Simulation summary

formula	symmetry	theory	result
PdSe2	R-3m	r2SCAN+rVV10	interband imaginary permittivity ε″ at 0.5 eV 15; interband imaginary permittivity ε″ at 0.75 eV 30; interband imaginary permittivity ε″ at 1 eV 36; interband imaginary permittivity ε″ at 1.25 eV 37; interband imaginary permittivity ε″ at 1.5 eV 31; interband imaginary permittivity ε″ at 2 eV 26
Y3Ir	Pnma	r²SCAN	interband imaginary permittivity ε″ at 0.5 eV 73; interband imaginary permittivity ε″ at 0.75 eV 42; interband imaginary permittivity ε″ at 1 eV 30; interband imaginary permittivity ε″ at 1.25 eV 21; interband imaginary permittivity ε″ at 1.5 eV 20; interband imaginary permittivity ε″ at 2 eV 15
Y2Pt4Al3Ge	P-4m2	r²SCAN	interband imaginary permittivity ε″ at 0.5 eV 78; interband imaginary permittivity ε″ at 0.75 eV 59; interband imaginary permittivity ε″ at 1 eV 46; interband imaginary permittivity ε″ at 1.25 eV 33; interband imaginary permittivity ε″ at 1.5 eV 22; interband imaginary permittivity ε″ at 2 eV 12
Ba2Au3ZnGe4	P-4m2	r²SCAN	interband imaginary permittivity ε″ at 3 eV 13; interband imaginary permittivity ε″ at 5 eV 6.5
AgIn3Sn	Fmmm	r²SCAN	interband imaginary permittivity ε″ at 0.5 eV 207; interband imaginary permittivity ε″ at 0.75 eV 120; interband imaginary permittivity ε″ at 1 eV 79; interband imaginary permittivity ε″ at 1.25 eV 52; interband imaginary permittivity ε″ at 1.5 eV 36; interband imaginary permittivity ε″ at 2 eV 17
HfCoP	Pnma	r²SCAN	interband imaginary permittivity ε″ at 3 eV 16; interband imaginary permittivity ε″ at 5 eV 9.9
La4MgGa2	R-3m	r²SCAN	interband imaginary permittivity ε″ at 3 eV 12; interband imaginary permittivity ε″ at 5 eV 5.5
HfNiSi2	Immm	r²SCAN	interband imaginary permittivity ε″ at 3 eV 15; interband imaginary permittivity ε″ at 5 eV 13